Formula	Space group	Theory	Result
Y3Ni2AuIn3	P-62m	r2SCAN	interband contribution to ε2 at 3 eV 12; interband contribution to ε2 at 5 eV 6.2
SrAu₂InAl	I4̄m2	r2SCAN	interband contribution to ε2 at 0.5 eV 46; interband contribution to ε2 at 0.75 eV 21; interband contribution to ε2 at 1 eV 14; interband contribution to ε2 at 1.25 eV 25; interband contribution to ε2 at 1.5 eV 22; interband contribution to ε2 at 2 eV 18
MgCuGa₂	Cmcm	r2SCAN	interband contribution to ε2 at 3 eV 21; interband contribution to ε2 at 5 eV 4.5
Ru₃AlSi₂	P4/mmm	r2SCAN	interband contribution to ε2 at 3 eV 14; interband contribution to ε2 at 5 eV 7.8
La₃NiGa₅	P6̄2m	r2SCAN	interband contribution to ε2 at 0.5 eV 42; interband contribution to ε2 at 0.75 eV 38; interband contribution to ε2 at 1 eV 40; interband contribution to ε2 at 1.25 eV 31; interband contribution to ε2 at 1.5 eV 31; interband contribution to ε2 at 2 eV 29
LaSbOSe2	P4/nmm	r2SCAN+rVV10	interband contribution to ε2 at 0.5 eV 24; interband contribution to ε2 at 0.75 eV 25; interband contribution to ε2 at 1 eV 39; interband contribution to ε2 at 1.25 eV 40; interband contribution to ε2 at 1.5 eV 12; interband contribution to ε2 at 2 eV 10
Mg₃RhIn₃	P6₃/mmc	r2SCAN	interband contribution to ε2 at 3 eV 12; interband contribution to ε2 at 5 eV 4.8
RhPd₃	Pm3̄m	r2SCAN	interband contribution to ε2 at 0.5 eV 76; interband contribution to ε2 at 0.75 eV 58; interband contribution to ε2 at 1 eV 44; interband contribution to ε2 at 1.25 eV 39; interband contribution to ε2 at 1.5 eV 31; interband contribution to ε2 at 2 eV 22